- copper iron rhodium sulfide (CuFe$_2$Rh$_3$S$_8$) (R3m, no. 160): DFT-r2SCAN mean Bader basin volume (Cu) 13.6 Å³, mean Bader basin volume (Fe) 11.2 Å³, mean Bader basin volume (Rh) 13.8 Å³, mean Bader basin volume (S) 20.1 Å³
- dichromium nitride (P$\bar{3}$1m, no. 162): DFT-r2SCAN mean Bader basin volume (Cr) 10.8 Å³, mean Bader basin volume (N) 9.3 Å³
- yttrium gallium telluride (Y$_{10}$Ga$_3$Te$_3$) (P$\bar{6}$2m, no. 189): DFT-r2SCAN mean Bader basin volume (Y) 20.4 Å³, mean Bader basin volume (Ga) 36.4 Å³, mean Bader basin volume (Te) 38.1 Å³
- Chevrel-phase Mo$_6$TbS$_8$: DFT-r2SCAN mean Bader basin volume (Tb) 17.0 Å³, mean Bader basin volume (Mo) 13.2 Å³, mean Bader basin volume (S) 22.1 Å³
- barium chromium fluoride (BaCrF$_5$) (C2/c, no. 15): r2SCAN+U mean Bader basin volume (Ba) 25.1 Å³, mean Bader basin volume (Cr) 7.7 Å³, mean Bader basin volume (F) 16.5 Å³
- Mg$_5$Ga$_3$ intermetallic (I4/mcm, no. 140): DFT-r2SCAN mean Bader basin volume (Mg) 8.2 Å³, mean Bader basin volume (Ga) 39.8 Å³
- SeOCl2 (P21/c): r2SCAN+rVV10 mean Bader basin volume (Se) 15.9 Å³, mean Bader basin volume (Cl) 29.7 Å³, mean Bader basin volume (O) 17.4 Å³
- Dy$_2$Tl intermetallic (Pmmn, no. 59): DFT-r2SCAN mean Bader basin volume (Dy) 21.8 Å³, mean Bader basin volume (Tl) 39.7 Å³
- thorium vanadium boride (ThVB$_4$) (Cmmm, no. 65): DFT-r2SCAN mean Bader basin volume (Th) 18.5 Å³, mean Bader basin volume (V) 9.8 Å³, mean Bader basin volume (B) 9.5 Å³
- strontium silver copper fluoride (SrAg$_2$CuF$_6$) (P2$_1$/c, no. 14): r2SCAN+U mean Bader basin volume (Ag) 19.5 Å³, mean Bader basin volume (Sr) 16.6 Å³, mean Bader basin volume (Cu) 9.0 Å³, mean Bader basin volume (F) 13.7 Å³
- molybdenum iridium phosphide (MoIrP) (Pnma, no. 62): DFT-r2SCAN mean Bader basin volume (Mo) 13.3 Å³, mean Bader basin volume (Ir) 16.2 Å³, mean Bader basin volume (P) 12.0 Å³
- Y$_4$NiGa intermetallic (P2$_1$/m, no. 11): DFT-r2SCAN mean Bader basin volume (Y) 21.4 Å³, mean Bader basin volume (Ni) 33.4 Å³, mean Bader basin volume (Ga) 38.2 Å³
- calcium yttrium silver telluride (CaYAgTe$_3$) (Pnma, no. 62): r2SCAN+rVV10 mean Bader basin volume (Ag) 21.0 Å³, mean Bader basin volume (Ca) 15.2 Å³, mean Bader basin volume (Y) 16.1 Å³, mean Bader basin volume (Te) 41.7 Å³
- MnCu$_8$ intermetallic (I4/mmm, no. 139): DFT-r2SCAN mean Bader basin volume (Mn) 11.0 Å³, mean Bader basin volume (Cu) 11.9 Å³
- Ba2TaVS6 (C2/m): DFT-r2SCAN mean Bader basin volume (Ba) 26.1 Å³, mean Bader basin volume (Ta) 11.7 Å³, mean Bader basin volume (V) 9.4 Å³, mean Bader basin volume (S) 26.3 Å³
- Y$_3$Mg$_3$Pd$_2$Ga intermetallic (P$\bar{6}$2m, no. 189): DFT-r2SCAN mean Bader basin volume (Y) 17.7 Å³, mean Bader basin volume (Mg) 8.2 Å³, mean Bader basin volume (Pd) 38.9 Å³, mean Bader basin volume (Ga) 42.5 Å³
- ordered Rb$_{1.5}$Na$_{0.5}$CoCl$_4$ (P-3m1): r2SCAN+U+rVV10 mean Bader basin volume (Rb) 29.4 Å³, mean Bader basin volume (Na) 8.4 Å³, mean Bader basin volume (Co) 12.7 Å³, mean Bader basin volume (Cl) 34.8 Å³
- C$_{14}$H$_{12}$N$_2$O$_4$S (P2$_1$, no. 4): r2SCAN+rVV10 mean Bader basin volume (C) 10.5 Å³, mean Bader basin volume (H) 6.2 Å³, mean Bader basin volume (O) 17.4 Å³, mean Bader basin volume (N) 10.0 Å³, mean Bader basin volume (S) 5.8 Å³
- CaLaAg$_2$ intermetallic (Fm$\bar{3}$m, no. 225): DFT-r2SCAN mean Bader basin volume (Ca) 15.2 Å³, mean Bader basin volume (La) 25.0 Å³, mean Bader basin volume (Ag) 32.6 Å³
- magnesium gallium vanadium oxide (Mg$_2$GaVO$_6$) (R3, no. 146): DFT-r2SCAN mean Bader basin volume (Mg) 4.6 Å³, mean Bader basin volume (Ga) 7.9 Å³, mean Bader basin volume (V) 6.4 Å³, mean Bader basin volume (O) 12.7 Å³
- cesium thulium bismuth selenide (Cs$_3$Tm$_2$BiSe$_6$) (C2/m, no. 12): r2SCAN+rVV10 mean Bader basin volume (Cs) 36.6 Å³, mean Bader basin volume (Tm) 15.5 Å³, mean Bader basin volume (Bi) 23.9 Å³, mean Bader basin volume (Se) 36.1 Å³
- GeP$_2$S$_6$ (R3, no. 146): r2SCAN+rVV10 mean Bader basin volume (Ge) 11.8 Å³, mean Bader basin volume (P) 11.2 Å³, mean Bader basin volume (S) 26.2 Å³
- lanthanum aluminum molybdenum oxide (La$_3$Al$_2$MoO$_9$) (P$\bar{3}$m1, no. 164): r2SCAN+U mean Bader basin volume (La) 17.6 Å³, mean Bader basin volume (Al) 3.0 Å³, mean Bader basin volume (Mo) 10.7 Å³, mean Bader basin volume (O) 11.7 Å³
- Hf2N (I41/amd): DFT-r2SCAN mean Bader basin volume (Hf) 17.3 Å³, mean Bader basin volume (N) 12.0 Å³